When SrZnO2 (Pnma) is calculated with DFT-r2SCAN, the Cv (T = 50 K) is 16.0 J/(mol K), the Cv (T = 100 K) is 43.2 J/(mol K), the Cv (T = 200 K) is 72.4 J/(mol K), the Cv (T = 298 K) is 84.8 J/(mol K), the Cv (T = 600 K) is 95.6 J/(mol K) and the Cv (T = 1000 K) is 98.0 J/(mol K). We ran DFT-r2SCAN on trigonal Mo3W4V2 (P-3m1, No. 164) and found that its energy above hull (E_hull) is 17 meV atom⁻¹, its cohesive energy per atom is 6.54 eV/atom, its DOS(E_F) is 0.44 per eV per atom, its γ_bare is 9.27 mJ/(mol K²), its density is 13.68 g/cm^3 and its energy of formation including the spin-orbit interaction is -0.073 eV/atom. We ran DFT-r2SCAN on rhombohedral HfBaP2 (R-3m, No. 166) and found that its energy above hull (E_hull) is 17 meV atom⁻¹, its cohesive energy per atom is 5.11 eV/atom, its DOS(E_F) is 0.12 per eV per atom, its γ_bare is 1.12 mJ/(mol K²), its density is 6.38 g/cm^3 and its energy of formation including the spin-orbit interaction is -1.320 eV/atom. When tetragonal AlNiCo2 (P4/mmm, No. 123) (under uniaxial strain of -2% in the [110] direction) is calculated with PBEsol+DMFT, the electronic specific heat coefficient C_el/T is 56.84 mJ/(mol K²).